Calculated properties

## melt-quenched amorphous Ge5Se35Si15Te45
r2SCAN+rVV10 results
remark: a learned potential made the glass; the alloy has partly unmixed
vibrational entropy S_vib at 300 K: 5.17 k_B per atom
zero-point energy (ZPE): 27.9 meV/atom

## amorphous Co70Ga20B10
r2SCAN meta-GGA results
remark: a learned potential made the glass; some cells are partly ordered
vibrational entropy S_vib at 300 K: 3.45 k_B per atom
zero-point energy (ZPE): 40.8 meV/atom

## a-B11Co72Fe5Ta12
r2SCAN meta-GGA results
remark: a learned potential made the glass
vibrational entropy S_vib at 300 K: 3.43 k_B per atom
zero-point energy (ZPE): 41.5 meV/atom

## melt-quenched amorphous Zr0.47Ti0.31Hf0.11Y0.11O1.945
r2SCAN+rVV10 results
remark: a learned potential made the glass
vibrational entropy S_vib at 300 K: 2.24 k_B per atom
zero-point energy (ZPE): 69.8 meV/atom

## amorphous Si58Y28B14 oxynitride with 48% N
r2SCAN+rVV10 results
remark: a learned potential made the glass
vibrational entropy S_vib at 300 K: 1.70 k_B per atom
zero-point energy (ZPE): 99.2 meV/atom

## melt-quenched amorphous Al0.29Ti0.27Zr0.25La0.19O1.76
r2SCAN+rVV10 results
remark: a learned potential made the glass
vibrational entropy S_vib at 300 K: 2.16 k_B per atom
zero-point energy (ZPE): 73.4 meV/atom

## amorphous In7Se69Te24
r2SCAN+rVV10 results
remark: a learned potential made the glass
vibrational entropy S_vib at 300 K: 5.56 k_B per atom
zero-point energy (ZPE): 21.6 meV/atom

## melt-quenched amorphous N33O9Si58 (mass density 2.595 g cm⁻³)
r2SCAN+rVV10 results
remark: a learned potential made the glass
vibrational entropy S_vib at 300 K: 1.65 k_B per atom
zero-point energy (ZPE): 92.1 meV/atom

## melt-quenched amorphous Zr0.61Si0.39O2
r2SCAN+rVV10 results
remark: a learned potential made the glass
vibrational entropy S_vib at 300 K: 2.06 k_B per atom
zero-point energy (ZPE): 82.0 meV/atom

## melt-quenched amorphous Hf0.8La0.2O1.9
r2SCAN+rVV10 results
remark: a learned potential made the glass
vibrational entropy S_vib at 300 K: 2.59 k_B per atom
zero-point energy (ZPE): 64.0 meV/atom

## melt-quenched amorphous Si0.55Al0.34Mg0.11O1.72
r2SCAN+rVV10 results
remark: a learned potential made the glass
vibrational entropy S_vib at 300 K: 1.71 k_B per atom
zero-point energy (ZPE): 97.7 meV/atom

## melt-quenched amorphous Ag25Ge9Te66
r2SCAN+rVV10 results
remark: a learned potential made the glass
vibrational entropy S_vib at 300 K: 6.04 k_B per atom
zero-point energy (ZPE): 17.1 meV/atom

## melt-quenched amorphous Zn0.43In0.33Sn0.24O1.41
r2SCAN+rVV10 results
remark: a learned potential made the glass
vibrational entropy S_vib at 300 K: 2.71 k_B per atom
zero-point energy (ZPE): 61.0 meV/atom

## melt-quenched amorphous Ga27Ge5Se68
r2SCAN+rVV10 results
remark: a learned potential made the glass
vibrational entropy S_vib at 300 K: 4.71 k_B per atom
zero-point energy (ZPE): 27.9 meV/atom

## a-B8Co18Fe67P7
r2SCAN meta-GGA results
remark: a learned potential made the glass
vibrational entropy S_vib at 300 K: 3.32 k_B per atom
zero-point energy (ZPE): 42.7 meV/atom

## melt-quenched amorphous HfMgAlOxNy (Hf:Mg:Al = 50:26:24, O:N = 50:50)
r2SCAN+rVV10 results
remark: a learned potential made the glass
vibrational entropy S_vib at 300 K: 2.19 k_B per atom
zero-point energy (ZPE): 73.8 meV/atom

## melt-quenched amorphous Si–N–H (50 at.% Si, 17 at.% N and 33 at.% H, mass density 1.855 g cm⁻³)
r2SCAN+rVV10 results
remark: a learned potential made the glass
vibrational entropy S_vib at 300 K: 1.64 k_B per atom
zero-point energy (ZPE): 129 meV/atom

## amorphous Sn62Zn24Hf14 oxide
r2SCAN+rVV10 results
remark: a learned potential made the glass
vibrational entropy S_vib at 300 K: 2.47 k_B per atom
zero-point energy (ZPE): 66.4 meV/atom

## melt-quenched amorphous S34Sb19Te47
r2SCAN+rVV10 results
remark: a learned potential made the glass
vibrational entropy S_vib at 300 K: 5.33 k_B per atom
zero-point energy (ZPE): 24.5 meV/atom

## amorphous Si56B24Sr20 oxide
r2SCAN+rVV10 results
remark: a learned potential made the glass
vibrational entropy S_vib at 300 K: 1.92 k_B per atom
zero-point energy (ZPE): 102 meV/atom

## melt-quenched amorphous As37Ga23S40
r2SCAN+rVV10 results
remark: a learned potential made the glass
vibrational entropy S_vib at 300 K: 3.97 k_B per atom
zero-point energy (ZPE): 36.4 meV/atom

## melt-quenched amorphous Si0.45Al0.23Zn0.21Ba0.11O1.565
r2SCAN+rVV10 results
remark: a learned potential made the glass
vibrational entropy S_vib at 300 K: 2.10 k_B per atom
zero-point energy (ZPE): 88.4 meV/atom

## amorphous La51Al34Zr15 oxide
r2SCAN+rVV10 results
remark: a learned potential made the glass
vibrational entropy S_vib at 300 K: 2.56 k_B per atom
zero-point energy (ZPE): 65.7 meV/atom

## melt-quenched amorphous Hf0.31Zr0.24Mg0.23Al0.22O1.66
r2SCAN+rVV10 results
remark: a learned potential made the glass
vibrational entropy S_vib at 300 K: 2.15 k_B per atom
zero-point energy (ZPE): 73.1 meV/atom